According to r²SCAN+rVV10, trigonal Ge1 Ni3 S5 [P3m1] has a unit-cell volume (72 atoms) of 1189 Å³ and a volume per atom of 16.51 Å³.
At the PBEsol+D3(BJ) level, cubic Al1 Li1 Si1 [F$\bar{4}$3m] shows a unit-cell volume of 199.5 Å³ and a number of formula units Z of 4.
According to PBEsol, YCo4Sn2Ge4 [I-42m] has a unit-cell volume of 352.0 Å³ and a number of atoms in the cell of 22.
According to HSE06, cubic Ag1 La2 Mg1 [Fm$\bar{3}$m] has a unit-cell volume (16 atoms) of 482.1 Å³.